Simulation summary

We ran PBEsol on Ag (Fm-3m) (at 10 GPa) and found that its electron-phonon mass enhancement parameter λ is 0.100 and its average distance an electron travels between collisions at 300 K is 63.51 nm. Experiment gives Ag (Fm-3m) at ambient pressure an electron–phonon coupling constant of 0.1 (point-contact (transport-like) lambda, free-electron model, point-contact spectroscopy). When tetragonal PbTiO₃ (P4mm) is calculated with vdW-DF2, the hole conductivity effective mass (directional harmonic mean) is 0.509 mₑ. When ThSbSe (P4/nmm) is calculated with r²SCAN, the E_f is -1.45 eV atom⁻¹. When Ni₃CuIn₂ (P6̄m2) (in the unit cell of Ni₃AgIn₂) is calculated with PBEsol, the theoretical band gap is 0.00 eV. When Sm₂Pd₂Pb (P4/mbm) is calculated with r²SCAN (remark: 4f moments left out), the magnetic moment is 0.00 μB per atom. When La2SiH2 (P-3m1) is calculated with r²SCAN, the mean atomic volume is 22.2 Å^3/atom. When TlTaO₃ (Fd3̄m) is calculated with r²SCAN, the magnetic moment is 0.00 μB per atom. When K₂Yb₂Sb₂F (I4/mmm) is calculated with r²SCAN, the magnetic moment is 0.00 μB per atom.